We ran r2SCAN on Ag2Au2Zn7 in Imm2 and found that its unscreened intraband plasma energy is 6.76 eV, its minimum unscreened ħω_p over polarizations is 6.17 eV, its first (lowest) plasmon energy is 10.75 eV, its plasmonic quality factor −ε1/ε2 at 633 nm is 0.53, its percentage of solar radiation absorbed by an opaque slab is 26 % and its visible light transmittance of a 10 nm film is 17 %.

When HfZr2N3 in Immm is calculated with r2SCAN, the absorption cross section per unit volume of a small sphere in water from 400 to 700 nm is 69 μm²/μm³ and the absorption cross section per unit volume of a small sphere in water from 700 to 1350 nm is 0.74 μm²/μm³.

When Sc3Mg2Pd in Cmmm is calculated with r2SCAN, the colour parameter L* is 79, the color coordinate a* is -2, the b* value is 7 and the chroma in the CIE L*a*b* colour space is 7.

When Tl2Nb3Br9 in C2/m is calculated with r²SCAN+rVV10, the average Bader charge of Tl is 0.70 e, the average Bader charge of Nb is 1.23 e and the average Bader charge of Br is -0.57 e.

When GaSb(110) contacted by Al is calculated with r2SCAN, the energy per unit interface area is 0.902 J/m².

When the (110) surface of Hf2MoPd in Fm-3m (4.6 Å film) is calculated with mTASK (remark: doubtful), the work function is 3.59 eV.

When FrCoFeF6 in Imma is calculated with r²SCAN+U, the average Bader volume of Fr is 41.5 Å3, the average Bader volume of Co is 9.0 Å3, the average Bader volume of Fe is 7.2 Å3 and the average Bader volume of F is 14.5 Å3.

When Li2CoGeS4 in Pc (at 300 K) is calculated with r2SCAN, the a-axis lattice thermal conductivity of a single 100 nm grain is 5.6 W m⁻¹ K⁻¹, the lattice contribution to the thermal conductivity along b within one grain of size 100 nm is 4.7 W m⁻¹ K⁻¹ and the lattice thermal conductivity κL of an individual 100 nm crystallite along the c axis is 4.9 W m⁻¹ K⁻¹.

We ran r2SCAN on cesium metavanadate in Pbcm (at 300 K) and found that its median group velocity of heat-carrying phonons along the direction of highest thermal conductivity is 3.2 km s⁻¹.

We ran r2SCAN on Cu3GaS4 in I-42m and found that its absorption cross section per unit volume of a small sphere in water from 400 to 700 nm is 8.0 μm²/μm³ and its absorption cross section per unit volume of a small sphere in water from 700 to 1350 nm is 38 μm²/μm³.

When perovskite praseodymium gallate (at 300 K) is calculated with r2SCAN, the upper cut-off frequency enclosing 50% of the integrated spectral thermal conductivity κ(ω) for 100 nm grains is 76 cm⁻¹ and the upper cut-off frequency enclosing 90% of the integrated spectral thermal conductivity κ(ω) for 100 nm grains is 360 cm⁻¹.

We ran r2SCAN on Pr3Al4Si6 in P-3m1 and found that its √⟨u²⟩ per Cartesian component for Pr at 0 K is 0.035 Å, its √⟨u²⟩ per Cartesian component for Al at 0 K is 0.054 Å and its √⟨u²⟩ per Cartesian component for Si at 0 K is 0.051 Å.

When TaRuS4 in Pmn21 is calculated with r²SCAN+rVV10, the exfoliation energy is 22.8 meV Å⁻², the layer exfoliation energy (ΔE_exf) is 73 meV per atom, the monolayer density of states at the Fermi level is 0.26 per eV per atom, the single-layer band overlap is 0.24 eV and the work function of the layer is 6.09 eV.

We ran r2SCAN on YIn3N4 in P-3m1 (remark: the magnetic order is undecided) and found that its magnetization M is 0.01 μB/atom.

When Zr4NbC5 in I4/mmm is calculated with r2SCAN, the shortest Nb–C distance is 2.24 Å and the shortest Zr–C distance is 2.29 Å.

When Zr2VPt9 in P4/mmm is calculated with r2SCAN, the theoretical SOC-corrected band gap is 0.00 eV.

We ran WC on AlSb in P63/mmc (+2% biaxial strain in the (0001) plane, other dimensions held) and found that its DOS near EF (about ±0.2 eV) is 0.401 states/eV per atom and its average electron speed at the Fermi level is 8.071 10⁵ m/s.

When MgVRu2 in P4/mmm is calculated with HSE06, the DOS near EF (about ±0.2 eV) is 0.467 states/eV per atom and the average electron speed at the Fermi level is 5.065 10⁵ m/s.

When Hf2CuZn in Fm-3m is calculated with r2SCAN, the DOS at EF with SOC is 0.71 per eV per atom and the cohesive energy including spin-orbit coupling is 4.50 eV/atom.

We ran PBEsol on SnCd2Te3 in Pmn2_1 and found that its lowest q = 0 optical phonon frequency ν_opt (minus sign if imaginary) is 10.61 cm⁻¹.

When YTiTaIr2 in I-4m2 is calculated with r2SCAN, the real part of the relative permittivity at 633 nm is 0.64 and the imaginary part of the relative permittivity at 633 nm is 16.

When CaHOF in R3m (-0.8% biaxial strain in the (0001) plane) is calculated with r2SCAN, the lowest q = 0 optical phonon frequency ν_opt (minus sign if imaginary) is 248.9 cm⁻¹, the average high-frequency dielectric constant is 2.180 and the direction-averaged n(0) is 1.477.

We ran r²SCAN+rVV10 with HSE06 band edges on N on Te's site in Rb5LiO2Te in P4/mmm (remark: further charges may be stable) and found that its number of unpaired electrons (q = +1) is 2 and its number of unpaired electrons (q = 0) is 1.

We ran r²SCAN+rVV10 shifted to the HSE06 gap on Fr5AuH4 in Immm and found that its theoretical energy difference ΔE (absorption onset minus band gap) is 0.03 eV, its direct optical absorption onset E_onset at 10 μm⁻¹ is 3.04 eV, its direct optical absorption coefficient α at λ = 589 nm is 0.00 per μm and its theoretical maximum power conversion efficiency of a 0.5 μm thick solar cell from direct absorption is 16.5 %.

We ran r²SCAN with HSE06 band edges on Zr on La's site in La3AlO6 in Cmc21 (site 8b at 0.19 0.39 0.04, in the growth that favours it most) and found that its ΔEf(q = +1) with the Fermi energy at the VBM is -2.95 eV, its ΔEf(q = 0) with the Fermi energy at the VBM is 2.00 eV and its ΔEf(q = -1) with the Fermi energy at the VBM is 6.96 eV.

We ran r²SCAN+U ΔSCF, scaled to measurement on La3YO6 in Ibca and found that its predicted lowest Ce³⁺ 4f → 5d excitation energy is 2.30 eV.

When a Ni substitutional on Ga in CdGaSbS in R3m is calculated with r²SCAN+rVV10 with HSE06 band edges, the number of unpaired electrons (q = -1) is 2.

We ran r2SCAN on SrSnGeO5 in C2/c and found that its hydrogenic donor binding energy is 54.0 meV, its donor Bohr radius is 12.2 Å and its static permittivity εs in the screened Coulomb potential of a point charge is 11.1.

We ran r2SCAN on Ca3Ni3Cu in Cmcm and found that its unscreened intraband plasma energy is 3.00 eV, its minimum unscreened ħω_p over polarizations is 2.79 eV, its first (lowest) plasmon energy is 7.95 eV, its plasmonic quality factor −ε1/ε2 at 633 nm is 0.10, its percentage of solar radiation absorbed by an opaque slab is 44 % and its visible light transmittance of a 10 nm film is 31 %.

When Ca3AsCl3 in Pm-3m is calculated with r²SCAN+rVV10 shifted to the HSE06 gap, the direct optical absorption coefficient α at λ = 589 nm is 0.00 per μm and the theoretical maximum power conversion efficiency of a 0.5 μm thick solar cell from direct absorption is 8.2 %.

When LaY2Ir7Cu2 in R-3m is calculated with r2SCAN, the average Bader volume of La is 19.6 Å3, the average Bader volume of Y is 13.8 Å3, the average Bader volume of Ir is 19.5 Å3 and the average Bader volume of Cu is 11.9 Å3.

When holmium chromate in I4_122 is calculated with r²SCAN+U, the site-projected moment m(Cr), neglecting 4f moments is 0.80 Bohr magnetons.